{"compound": "Bi3B5O12", "space_group": "Pnma", "system": "N on O's site, site 4c at 0.28 0.25 0.55", "method": "r2SCAN+rVV10 with HSE06 band edges", "N_unpaired (q = +3)": 0.00, "N_unpaired (q = +2)": 1, "N_unpaired (q = +1)": 0.00, "N_unpaired (q = -1)": 0.00}
{"compound": "chalcopyrite AgGaSe2", "system": "Ga_i", "method": "r2SCAN+rVV10 with HSE06 band edges", "remark": "further charges may be stable", "N_unpaired (q = +3)": 0.00, "N_unpaired (q = +2)": 1, "N_unpaired (q = +1)": 0.00}
{"compound": "Ca3In2Si3O12", "space_group": "Ia-3d", "system": "V_Ca", "method": "r2SCAN with HSE06 band edges", "remark": "further charges may be stable", "N_unpaired (q = -1)": 1, "N_unpaired (q = -2)": 0.00}
{"compound": "BaZnF4", "space_group": "Cmc21", "system": "interstitial F", "method": "r2SCAN with HSE06 band edges", "N_unpaired (q = 0)": 1, "N_unpaired (q = -1)": 0.00}
{"compound": "Ca3BN3", "space_group": "P4/mmm", "system": "Li_Ca, site multiplicity 2, Wyckoff letter h, frac. coords 0.5 0.5 0.28", "method": "r2SCAN with HSE06 band edges", "remark": "further charges may be stable", "N_unpaired (q = 0)": 1, "N_unpaired (q = -1)": 0.00}
{"compound": "Ag2Al2TeSe3", "space_group": "C2", "system": "V_Te", "method": "r2SCAN+rVV10 with HSE06 band edges", "N_unpaired (q = +2)": 0.00, "N_unpaired (q = 0)": 0.00, "N_unpaired (q = -1)": 1, "N_unpaired (q = -2)": 0.00}
{"compound": "Cd4BeS5", "space_group": "I-4", "system": "S_i", "method": "r2SCAN with HSE06 band edges", "N_unpaired (q = +2)": 0.00, "N_unpaired (q = +1)": 1, "N_unpaired (q = 0)": 0.00}
{"compound": "Cu2GaAlSe2S2", "space_group": "C2", "system": "Mn_Cu, Wyck. 2a, frac. coords. 0 0 0", "method": "r2SCAN with HSE06 band edges", "N_unpaired (q = +1)": 5, "N_unpaired (q = 0)": 4}
{"compound": "Mg2CdZnS4", "space_group": "I-42m", "system": "V_Zn", "method": "r2SCAN with HSE06 band edges", "remark": "further charges may be stable", "N_unpaired (q = +3)": 1, "N_unpaired (q = +2)": 0.00, "N_unpaired (q = 0)": 0.00, "N_unpaired (q = -1)": 1, "N_unpaired (q = -2)": 0.00}
{"compound": "BaZn2(AsO4)2", "space_group": "P2_1/c", "system": "Cr_Zn, atomic position 4e: 0.08, 0.69, 0.06", "method": "r2SCAN with HSE06 band edges", "remark": "further charges may be stable", "N_unpaired (q = +3)": 1, "N_unpaired (q = +2)": 2, "N_unpaired (q = +1)": 3, "N_unpaired (q = 0)": 4, "N_unpaired (q = -1)": 1, "N_unpaired (q = -2)": 2}
{"compound": "Ag2MgSnS4", "space_group": "I-4", "system": "Al_Sn", "method": "r2SCAN with HSE06 band edges", "N_unpaired (q = 0)": 1, "N_unpaired (q = -1)": 0.00}
{"compound": "Si2ON2", "space_group": "Cmc2_1", "system": "Cl_N", "method": "r2SCAN with HSE06 band edges", "N_unpaired (q = +2)": 0.00, "N_unpaired (q = 0)": 0.00, "N_unpaired (q = -1)": 1, "N_unpaired (q = -2)": 0.00}
{"compound": "TlNdS2", "space_group": "R-3m", "system": "F_S", "method": "r2SCAN+rVV10 with HSE06 band edges", "N_unpaired (q = +1)": 0.00, "N_unpaired (q = 0)": 1}
{"compound": "MgCrO4", "space_group": "Cmcm", "system": "Li_Mg", "method": "r2SCAN with HSE06 band edges", "remark": "further charges may be stable", "N_unpaired (q = 0)": 1, "N_unpaired (q = -1)": 0.00}
{"compound": "CsMgH3", "space_group": "R-3m", "system": "interstitial Li", "method": "r2SCAN with HSE06 band edges", "remark": "further charges may be stable", "N_unpaired (q = +1)": 0.00, "N_unpaired (q = 0)": 1}
{"compound": "2H-AgCoO2", "space_group": "P63/mmc", "system": "C on O's site", "method": "r2SCAN with HSE06 band edges", "N_unpaired (q = 0)": 2, "N_unpaired (q = -1)": 1, "N_unpaired (q = -2)": 0.00}